First-principles data

rutile-type IrO2, under 6 GPa pressure
functional: DFT (PBEsol)
lowest zone-center optical phonon frequency (negative if imaginary): 158.1 cm⁻¹
mean coefficient of linear thermal expansion at room temperature: 2.122 10⁻⁶/K
Grüneisen coefficient at a temperature of 300 K: 0.743
constant-pressure heat capacity at room temperature: 51.75 J/(mol K)
S_298.15: 48.72 J/(mol K)
observed: IrO2 (P42/mnm) at ambient pressure: linear thermal expansion coefficient = 3.8 10⁻⁶/K (in the basal plane, 300 K), heat capacity = 57.3 J/(mol K) (298 K); IrO2 (tetragonal, P42/mnm) at ambient pressure: standard entropy = 51 J/(mol K) (298 K)

Li2AgGe in F-43m, #216
functional: DFT (PBEsol)
lowest zone-center optical phonon frequency (negative if imaginary): 142.6 cm⁻¹
mean coefficient of linear thermal expansion at room temperature: 22.73 10⁻⁶/K
Grüneisen coefficient at a temperature of 300 K: 1.626
constant-pressure heat capacity at room temperature: 93.16 J/(mol K)
S_298.15: 120.40 J/(mol K)

KSnSb in P63mc, #186
functional: DFT (PBEsol)
lowest zone-center optical phonon frequency (negative if imaginary): 29.61 cm⁻¹
mean coefficient of linear thermal expansion at room temperature: 18.78 10⁻⁶/K
CTE perpendicular to c at room temperature: 8.828 10⁻⁶/K
α_c at room temperature: 38.69 10⁻⁶/K
Grüneisen coefficient at a temperature of 300 K: 1.146
constant-pressure heat capacity at room temperature: 74.55 J/(mol K)

antifluorite Mg2Ge, under 4.5 GPa pressure
functional: DFT (PBE)
lowest zone-center optical phonon frequency (negative if imaginary): 241.5 cm⁻¹
mean coefficient of linear thermal expansion at room temperature: 11.75 10⁻⁶/K
Grüneisen coefficient at a temperature of 300 K: 1.296
constant-pressure heat capacity at room temperature: 69.36 J/(mol K)
S_298.15: 83.82 J/(mol K)
observed: Mg2Ge (Fm-3m) at ambient pressure: linear thermal expansion coefficient = 15 10⁻⁶/K (300 K), Grüneisen parameter = 1.38 (high-temperature value, thermal expansion), heat capacity = 16.62 cal/(mol K) (298 K), standard entropy = 20.67 cal/(mol K) (298 K)